Crystal  Symmetry  Method  Plasma frequency ω$_p$ [eV]  rms band velocity at the Fermi level [×10⁵ m/s]  Product of resistivity and mean free path [×10⁻¹⁶ Ω m²]  Smallest principal plasma frequency [eV]  Maximum plasma frequency [eV]  Electrical resistivity times electron mean free path (ρ·λ) for transport along the best axis [×10⁻¹⁶ Ω m²]
Ge1 Pt5 Sn1  P4/mmm, tetragonal  r2SCAN  2.71  6.06  43.7  2.64  2.84  42.8
Cu1 Pd1 Pt1 Ta1  I$\bar{4}$m2, tetragonal  r2SCAN  2.47  3.06  30.5  1.89  2.71  29.0